Simulation summary

r2SCAN meta-GGA run on AlNZr3 [Cmcm] finished: compression modulus = 146 GPa
r2SCAN meta-GGA run on Zr3Ni4Sb4 [I-42m] finished: compression modulus = 117 GPa
r2SCAN+rVV10 run on Ga2Mg3P4 [C2/c] finished: compression modulus = 53 GPa
GGA-PBEsol run on Zr2CN4 [P-3m1] finished: compression modulus = 170 GPa
PET-OMat-S (machine-learned potential) run on AlAsGa4Sb4 [Imm2] finished: compression modulus = 47 GPa
r2SCAN meta-GGA run on MgTe7 [C2] finished: compression modulus = 13 GPa
r2SCAN meta-GGA run on BaNi2Zn3 [Cmcm] finished: compression modulus = 78 GPa
rVV10 run on CdMgO4Zn2 [Pmm2] finished: compression modulus = 116 GPa
r2SCAN meta-GGA run on Y4Rh2Pd [R-3m] finished: compression modulus = 88 GPa
r2SCAN+rVV10 run on Ag2K2Se4Sn [P2/c] finished: compression modulus = 28 GPa
r2SCAN meta-GGA run on Sr2CaSn2 [P4/mbm] finished: compression modulus = 34 GPa
r2SCAN meta-GGA run on Na2NbTe5Ti2 [Pmm2] finished: compression modulus = 45 GPa
r2SCAN meta-GGA run on AcAs4Cs2LaLi4 [C2/m] finished: compression modulus = 31 GPa
r2SCAN meta-GGA run on AgAlAu5 [P4/mmm] finished: compression modulus = 129 GPa
r2SCAN+rVV10 run on BaCuInSe3 [Cmcm] finished: compression modulus = 52 GPa
PET-MAD-S 1.6 (machine-learned potential) run on Cd2S3Se2Zn3 [R3m] finished: compression modulus = 61 GPa
r2SCAN meta-GGA run on GeZr2 [P-62m] finished: compression modulus = 127 GPa
r2SCAN+rVV10 run on ordered Mg0.125Hg0.875Te [P-4m2] finished: compression modulus = 42 GPa
r2SCAN+U+rVV10 run on LuO4W [P2/c] finished: compression modulus = 184 GPa
r2SCAN meta-GGA run on NaLi2Cu2O4 [C2/m] finished: compression modulus = 78 GPa
r2SCAN+U run on Be4CuFO4 [P3m1] finished: compression modulus = 191 GPa
GGA-PBEsol run on GaO2SSb [P4mm] finished: compression modulus = 107 GPa
r2SCAN+U run on CrO6RuSn [P42nm] finished: compression modulus = 220 GPa
r2SCAN+rVV10 run on IrSeTe [P3m1] finished: compression modulus = 68 GPa